Computed values

rhombohedral CdTlSbS [#160]
functional: r2SCAN meta-GGA
cell volume (hexagonal axes, 12 atoms): 375.3 Å³
volume per atom: 31.27 Å³

A15 V$_{3}$Ni
functional: DFT (PBEsol)
cell volume: 98.00 Å³
number of formula units Z: 2

MoFeAl [I4mm]
functional: PET-OMat-S (machine-learned potential)
cell volume: 79.68 Å³
number of formula units Z: 2

zircon-type yttrium phosphate
functional: PET-OMAD-S (machine-learned potential)
cell volume (24 atoms): 285.2 Å³

orthorhombic zirconium disulfide [#62]
functional: r2SCAN+D3(BJ)-ATM
cell volume: 215.2 Å³
number of formula units Z: 4

Hf2GaN [P63/mmc]
functional: HSE06 hybrid DFT
cell volume (8 atoms): 123.4 Å³

orthorhombic RuGa$_{2}$ [#70]
functional: PET-MAD (a learned potential that was trained on r2SCAN), at its own relaxed structure and not DFT's
cell volume: 334.8 Å³
number of formula units Z: 8

HfAlC2 [P4/mmm]
functional: PET-OMat-S (machine-learned potential)
cell volume: 45.83 Å³
number of formula units Z: 1
volume per atom: 11.46 Å³

triclinic AgAsS$_{2}$ [#2]
functional: DFT (PBEsol)
cell volume: 519.1 Å³
number of atoms in the cell: 24

monoclinic In$_{5}$P$_{2}$Bi$_{2}$Sb [#5]
functional: MACE-MPA-0 (machine-learned potential)
cell volume: 661.1 Å³
number of formula units Z: 2

tetragonal Y$_{5}$AgS$_{8}$ [#82]
functional: r2SCAN meta-GGA
cell volume (28 atoms): 582.1 Å³

triclinic FeVMoO$_{7}$ [#2]
functional: r2SCAN+U+rVV10
cell volume: 281.4 Å³
number of formula units Z: 2

In2AlSb3 [Imm2]
functional: r2SCAN meta-GGA
cell volume: 397.5 Å³
number of atoms in the cell: 12

monoclinic SrRu(PO$_{4}$)$_{2}$ [#12]
functional: r2SCAN meta-GGA
cell volume: 307.9 Å³
number of formula units Z: 2

orthorhombic Nb$_{2}$Ru$_{3}$Ir$_{3}$ [#47]
functional: r2SCAN meta-GGA
cell volume (Z = 1): 117.2 Å³

tetragonal W$_{2}$S$_{5}$O [#139]
functional: PET-OMAD-S (machine-learned potential)
cell volume (16 atoms): 362.3 Å³
volume per atom: 22.65 Å³

tetragonal CoIrAg [#107]
functional: DFT-LDA
remark: doubtful
cell volume: 79.93 Å³
number of formula units Z: 2

triclinic C$_{16}$H$_{8}$N$_{2}$ [#2]
functional: rVV10
remark: doubtful: the cell isn't fully relaxed
cell volume: 263.3 Å³
number of atoms in the cell: 26

trigonal Y$_{3}$GaAl$_{2}$N$_{6}$ [#156]
functional: DFT (PBEsol)
cell volume (Z = 1): 170.8 Å³
volume per atom: 14.23 Å³

Mn3Rh4As [R-3m]
functional: r2SCAN meta-GGA
cell volume (hexagonal axes): 335.3 Å³
number of atoms in the cell: 24

rhombohedral V$_{5}$C$_{2}$N$_{3}$ [#166]
functional: DFT (PBE)
cell volume (hexagonal axes): 265.4 Å³
number of formula units Z: 3

gallium antimonide-I
functional: DFT (PBEsol)
cell volume: 228.6 Å³
number of atoms in the cell: 8

hexagonal Cs$_{2}$Nb$_{3}$Re$_{3}$Se$_{6}$ [#174]
functional: r2SCAN+rVV10
cell volume (14 atoms): 360.2 Å³

rhombohedral CaSnSe$_{2}$ [#166]
functional: MS-B86bl
cell volume (hexagonal axes): 334.4 Å³
number of atoms in the cell: 12
volume per atom: 27.87 Å³

chalcopyrite-type CuPN$_{2}$
functional: r2SCAN-L
cell volume: 154.3 Å³
number of atoms in the cell: 16
volume per atom: 9.645 Å³

Pb2ZrTiO6 [R3m]
functional: DFT (PBEsol)
cell volume (hexagonal axes): 399.6 Å³
number of atoms in the cell: 30

tetragonal RbNaOsO$_{4}$ [#82]
functional: WC
cell volume: 292.8 Å³
number of atoms in the cell: 14
volume per atom: 20.92 Å³

RuN3O3Br [P63mc]
functional: HSE06+D3
cell volume (16 atoms): 306.5 Å³

orthorhombic W$_{3}$Ag [#65]
functional: EAM (force field)
cell volume (Z = 2): 132.6 Å³
volume per atom: 16.57 Å³

monoclinic AgHg$_{2}$InSe$_{2}$S$_{2}$ [#8]
functional: PET-MAD-S 1.6 (machine-learned potential)
cell volume (Z = 2): 433.6 Å³
volume per atom: 27.10 Å³

tetragonal barium iron tantalate [#123]
functional: DFT (PBEsol)
remark: not the ground state
cell volume (Z = 1): 131.2 Å³

rhombohedral CdZn$_{4}$Se$_{2}$Te$_{3}$ [#160]
functional: HSE06 hybrid DFT
cell volume (hexagonal axes): 834.4 Å³
number of formula units Z: 3